First-principles data

Y8C3OS4 (space group R-3m) / r²SCAN / width of the hyperbolic frequency range: 0.00 eV / mean imaginary dielectric constant ε₂ due to interband transitions at wavelengths of 800 to 2500 nm: 1.2
Ni2BaAs2 (space group C2/c) / r²SCAN / width of the hyperbolic frequency range: 0.00 eV / mean imaginary dielectric constant ε₂ due to interband transitions at wavelengths of 800 to 2500 nm: 29
Au4Pd5Mo (space group P4/mmm) / r²SCAN / width of the hyperbolic frequency range: 0.00 eV / mean imaginary dielectric constant ε₂ due to interband transitions at wavelengths of 800 to 2500 nm: 49
La2Ni4Zn5 (space group Fmmm) / r²SCAN / width of the hyperbolic frequency range: 0.00 eV / mean imaginary dielectric constant ε₂ due to interband transitions at wavelengths of 800 to 2500 nm: 41
InIrSr2 (space group Amm2) / r²SCAN / width of the hyperbolic frequency range: 0.13 eV / mean imaginary dielectric constant ε₂ due to interband transitions at wavelengths of 800 to 2500 nm: 25
Rh2Mg2Ca (space group P4/mbm) / r²SCAN / width of the hyperbolic frequency range: 0.00 eV / mean imaginary dielectric constant ε₂ due to interband transitions at wavelengths of 800 to 2500 nm: 35
Ga4Ir3RhCa2 (space group P-4m2) / r²SCAN / width of the hyperbolic frequency range: 0.00 eV / mean imaginary dielectric constant ε₂ due to interband transitions at wavelengths of 800 to 2500 nm: 38
BiSnInSr (space group Pmmm) / r2SCAN+rVV10 / width of the hyperbolic frequency range: 0.00 eV / mean imaginary dielectric constant ε₂ due to interband transitions at wavelengths of 800 to 2500 nm: 47
Te3Se (space group P4/mmm) / r2SCAN+rVV10 / width of the hyperbolic frequency range: 0.00 eV / mean imaginary dielectric constant ε₂ due to interband transitions at wavelengths of 800 to 2500 nm: 22
Al4Pd3MgSr2 (space group P-4m2) / r²SCAN / width of the hyperbolic frequency range: 0.00 eV / mean imaginary dielectric constant ε₂ due to interband transitions at wavelengths of 800 to 2500 nm: 34
SnGaPd3 (space group P21/m) / r²SCAN / width of the hyperbolic frequency range: 0.00 eV / mean imaginary dielectric constant ε₂ due to interband transitions at wavelengths of 800 to 2500 nm: 37
Hf2Rh5Ir (space group Pbam) / r²SCAN / width of the hyperbolic frequency range: 0.00 eV / mean imaginary dielectric constant ε₂ due to interband transitions at wavelengths of 800 to 2500 nm: 42
AuPt3LaB (space group P6/mmm) / r²SCAN / width of the hyperbolic frequency range: 0.00 eV / mean imaginary dielectric constant ε₂ due to interband transitions at wavelengths of 800 to 2500 nm: 33
In2Mg4Ba3 (space group C2/m) / r²SCAN / width of the hyperbolic frequency range: 0.00 eV / mean imaginary dielectric constant ε₂ due to interband transitions at wavelengths of 800 to 2500 nm: 34
Ga11RhLa (space group C2/m) / r²SCAN / width of the hyperbolic frequency range: 0.00 eV / mean imaginary dielectric constant ε₂ due to interband transitions at wavelengths of 800 to 2500 nm: 86
Sn5Tl2La3 (space group Cmmm) / r²SCAN / width of the hyperbolic frequency range: 0.00 eV / mean imaginary dielectric constant ε₂ due to interband transitions at wavelengths of 800 to 2500 nm: 47
Al6ZnAg (space group Amm2) / r²SCAN / width of the hyperbolic frequency range: 0.00 eV / mean imaginary dielectric constant ε₂ due to interband transitions at wavelengths of 800 to 2500 nm: 44
Ca5Pt2Au (space group I4/mcm) / r²SCAN / width of the hyperbolic frequency range: 0.00 eV / mean imaginary dielectric constant ε₂ due to interband transitions at wavelengths of 800 to 2500 nm: 29
Ga2CuMg (space group Cmcm) / r²SCAN / width of the hyperbolic frequency range: 0.00 eV / mean imaginary dielectric constant ε₂ due to interband transitions at wavelengths of 800 to 2500 nm: 38
Zn4La3Sr (space group P4/mmm) / r²SCAN / width of the hyperbolic frequency range: 0.00 eV / mean imaginary dielectric constant ε₂ due to interband transitions at wavelengths of 800 to 2500 nm: 34
Co2TaB2 (space group I4/mmm) / r²SCAN / width of the hyperbolic frequency range: 0.00 eV / mean imaginary dielectric constant ε₂ due to interband transitions at wavelengths of 800 to 2500 nm: 31
GaAuCa (space group P-6m2) / r²SCAN / width of the hyperbolic frequency range: 0.07 eV / mean imaginary dielectric constant ε₂ due to interband transitions at wavelengths of 800 to 2500 nm: 16
CuSn4 (space group P4/mmm) / r²SCAN / width of the hyperbolic frequency range: 0.00 eV / mean imaginary dielectric constant ε₂ due to interband transitions at wavelengths of 800 to 2500 nm: 48
Sr2Pd5P2 (space group P4/mmm) / r²SCAN / width of the hyperbolic frequency range: 0.00 eV / mean imaginary dielectric constant ε₂ due to interband transitions at wavelengths of 800 to 2500 nm: 33